Q: What does r²SCAN give for B2Fe5Ga2 (Cmce, no. 64)?
A: The largest atomic moment is 2.54 μB, the magnetisation is 0.00 T, the size of the spin polarisation at Fermi level is 0.00 % and the lead of parallel spins over the best other order is -5 meV per magnetic atom.

Task: estimate the HSE06 result for Cs4GaBr7 (C2).
Answer: calculated least direct gap 3.74 eV and calculated band gap with spin-orbit coupling 3.65 eV